First-principles data

## CsRbI2Cl12 (R-3m)
PBEsol results
single-crystal elastic constant C33: 27.47 GPa
single-crystal elastic constant C44: 2.71 GPa
maximum zone-centre vibrational frequency of the computational cell: 275.8 cm-1
median of the energy distribution of optical transitions: 4.036 eV
mixing enthalpy with respect to R-3m CsICl6 and R-3m RbICl6: -0.151 meV atom⁻¹
Poisson's ratio (Voigt–Reuss–Hill average): 0.308

## Zn3AsAt3 (No. 6)
r2SCAN+SOC results
spin-orbit-induced spin splitting in the valence band: 7 meV
α (VB spin splitting): 0.47 eV Å
spin-orbit-induced spin splitting in the conduction band: 22 meV
spin-splitting parameter α of the conduction band: 0.95 eV Å